Rh5Pt4 (I4/mmm) by DFT-r2SCAN => total magnetic moment per atom 0.00 μ_B/atom
Cr2AlB2 (P4/mbm) by DFT-r2SCAN => total magnetic moment per atom 0.00 μ_B/atom
beta-Ga2O3 (C2/m), Be on Ga's site next to Mg on Ga's site by DFT-r2SCAN (remark: the host may rearrange around Be_Ga–Mg_Ga(+1)) => pair binding energy (energy cost of separating the pair) for Be_Ga^+ + Mg_Ga^0 -> (Be_Ga-Mg_Ga)^+ 0.19 eV
tetragonal BaNi8As4 (I4/m, tetragonal) by DFT-r2SCAN (remark: metallic, and in good metals electrons carry most of the heat) => K/G 2.38, longitudinal speed of sound 5.07 km s⁻¹, transverse speed of sound 2.63 km s⁻¹, v_m 2.94 km s⁻¹, θ_D 357 K, κ_ph,min 0.95 W/mK
LaCoNiAs2 (I-4m2) by DFT-HSE06 (remark: doubtful) => lowest ω_opt(Γ) (< 0 if imaginary) 97.13 cm⁻¹
monoclinic Ag2PbOsCl8 (P2/m, monoclinic) by r²SCAN+rVV10 => N_4d(E_F) of Ag in states/(eV·Ag atom) 0.083, N_6s(E_F) of Pb in states/(eV·Pb atom) 0.031, N_6p(E_F) of Pb in states/(eV·Pb atom) 0.029, N_5d(E_F) of Os in states/(eV·Os atom) 1.68, N_3p(E_F) of Cl in states/(eV·Cl atom) 0.11
TiNbAl (P63/mmc) by MACE-MPA-0 (machine-learned potential) => lowest ω_opt(Γ) (< 0 if imaginary) 88.62 cm⁻¹
monoclinic Ca3SiN3F (C2/c, monoclinic) by r²SCAN shifted to the HSE06 gap => photon energy hν at the 1 per micron onset of direct absorption 4.07 eV, calculated offset of the absorption onset above the band gap 0.43 eV, photon energy hν at the 10 per micron onset of direct absorption 4.50 eV, direct absorption coefficient at 589 nm 0.00 per μm, ideal solar cell efficiency η (thickness L = 0.5 μm, direct absorption) 0.0 %
orthorhombic SiTe (Cmc2_1, orthorhombic) by HSE06+D3 => calculated minimum direct band gap 1.26 eV, calculated E_g (with SOC) 1.03 eV, D_calc 4.89 g/cc, signed distance to the hull of all other phases (positive above) 40 meV atom⁻¹ [lab value: SiTe (amorphous): optical gap = 1.24 eV (mobility edge to mobility edge transition, pump-probe reflectivity)]
tetragonal Sr2Ni4GeSb3 (P-4m2, tetragonal) by DFT-r2SCAN => formation energy -0.56 eV atom⁻¹
orthorhombic LiCaN (Pnma, orthorhombic), p-type carriers by r²SCAN + SOC => absolute Seebeck coefficient S(T = 300 K) at doping level N = 1e+18 cm⁻³ 680 μV/K, absolute Seebeck coefficient S(T = 300 K) at doping level N = 1e+19 cm⁻³ 482 μV/K, absolute Seebeck coefficient S(T = 300 K) at doping level N = 1e+20 cm⁻³ 290 μV/K, absolute Seebeck coefficient S(T = 300 K) at doping level N = 1e+21 cm⁻³ 145 μV/K
Ba2Pd3Bi3 (Immm) by vdW-DF3-opt1 => density of electronic states g(E) within roughly 0.4 eV on either side of the Fermi level 0.394 states/eV per atom